Calculated properties

Compound; Symmetry; Functional; Average volume per atom [Å³ per atom]
La4GaTe3; P2/c; r2SCAN+rVV10; 33.5